Simulation summary

1. LaBi$_{5}$O$_{9}$ [Cm, monoclinic]: DFT-r2SCAN highest frozen-ion linear electro-optic coefficient 2.23 pm/V
2. K$_{2}$S$_{2}$O$_{6}$ [P321, trigonal]: DFT-r2SCAN highest frozen-ion linear electro-optic coefficient 0.06 pm/V